Computed values

Q: What does r2SCAN meta-GGA give for Ca2Pd3AgGa4 (P-4m2, #115)?
A: The cell volume is 191.5 Å³ and the number of atoms in the cell is 10.

Task: estimate the r²SCAN+rVV10 result for CsDyW2O8 (P2/c, #13).
Answer: cell volume V (24 atoms) 379.9 Å³

Q: What does r2SCAN meta-GGA give for HgPbTe2 (P-4m2, #115)?
A: The cell volume is 166.3 Å³, the number of atoms in the cell is 4 and the volume per atom is 41.58 Å³.

Q: What does HSE12s give for RaAuSeF (P4/nmm)?
A: The unit cell volume (Z = 2) is 188.0 Å³.

Q: What does PW91 give for CdHgSeTe (R3m, #160)?
A: The cell volume (hexagonal axes) is 399.8 Å³ and the number of formula units Z is 3.

Q: What does r2SCAN meta-GGA give for LaOCl (R-3m, #166)?
A: The unit cell volume (hexagonal axes, 18 atoms) is 422.6 Å³.

Task: estimate the r2SCAN meta-GGA result for BaPb2SnTe4 (P2/m).
Answer: conventional cell volume (8 atoms) 293.3 Å³

Task: estimate the r²SCAN+U+rVV10 result for CrVO3 (R3c, #161).
Answer: conventional cell volume (hexagonal axes) 295.5 Å³ and number of atoms in the cell 30

Task: estimate the r²SCAN+U result for Ba2CuTeO6 (C2/m, #12).
Answer: unit cell volume (40 atoms) 569.2 Å³

Q: What does r²SCAN+rVV10 give for CsBa6TiRu4O18 (P3m1, #156)?
A: The cell volume is 448.2 Å³, the number of atoms in the cell is 30 and the volume per atom is 14.94 Å³.

Q: What does PET-MAD-S 1.6 (machine-learned potential) give for ordered Hf0.5Zr0.5S2 (Imma, #74)?
A: The cell volume V is 565.1 Å³ and the number of atoms in the cell is 24.

Task: estimate the r2SCAN meta-GGA result for antiperovskite Co3ZnN.
Answer: unit cell volume 51.45 Å³ and number of atoms in the cell 5

Task: estimate the DFT (PBEsol) result for ordered Ge0.5Si3.5C (Imm2, #44).
Answer: volume of the unit cell 310.0 Å³, number of atoms in the cell 20 and volume per atom 15.50 Å³

Task: estimate the r²SCAN+U result for mullite-type Bi2Fe4O9.
Answer: volume of the conventional unit cell 410.4 Å³ and number of atoms in the cell 30

Task: estimate the r2SCAN meta-GGA result for LaMnN2 (Pmmn).
Answer: volume of the unit cell 107.4 Å³ and number of formula units Z 2

Q: What does r²SCAN+rVV10 give for Mg5SiSb2 (I-4m2, #119)?
A: The unit-cell volume (16 atoms) is 416.0 Å³ and the volume per atom is 26.00 Å³.

Q: What does r²SCAN+U give for fingerite (Cu11V6O26)?
A: The cell volume (Z = 1) is 493.2 Å³ and the volume per atom is 11.47 Å³.

Q: What does PET-OMat-S (machine-learned potential) give for Mg2Pt9Ni (P4/mmm, #123)?
A: The volume of the conventional unit cell is 182.1 Å³, the number of formula units Z is 1 and the volume per atom is 15.17 Å³.

Task: estimate the r2SCAN meta-GGA result for Fe2RhCu (Cmmm, #65).
Answer: unit cell volume (8 atoms) 101.4 Å³

Task: estimate the r²SCAN+U result for NaLiV2O4 (C2/m, #12).
Answer: unit cell volume 155.0 Å³, number of formula units Z 2 and volume per atom 9.690 Å³

Q: What does PET-MAD-S 1.6 (machine-learned potential) give for Hf2Ir (I4/mmm, #139)?
A: The cell volume is 112.3 Å³ and the number of atoms in the cell is 6.

Q: What does HISS give for Mo2In3Sb (Fmm2, #42)?
A: The unit cell volume (24 atoms) is 503.8 Å³.

Task: estimate the PET-OMat-S+D3(BJ) (machine-learned potential) result for Na2HfI6 (R-3, #148).
Answer: cell volume V (hexagonal axes) 990.7 Å³ and number of formula units Z 3

Task: estimate the DFT (PBE) result for K2LiSbS3 (Cc).
Answer: conventional cell volume 800.5 Å³ and number of atoms in the cell 28